At the hybrid DFT (HSE06) level, BaMg2Ga2N4 (No. 8) shows a calculated band gap of 3.1 eV.
According to DFT (r2SCAN), Sr2Pd2Ga3 (No. 12) has an elastic constant (C46) of 1.0 GPa.
According to DFT (r2SCAN), monoclinic Nb6C5 (No. 12) has a states at the Fermi level of 0.36 per eV per atom.
At the DFT (r2SCAN) level, Sc5S6 (No. 12) shows an electrons per atom (filled shells, Sc 3d) of 1.8, an electrons per atom (filled shells, S 3p) of 4.8 and a band centre from the Fermi level (filled shells, S 3p) of -4.87 eV.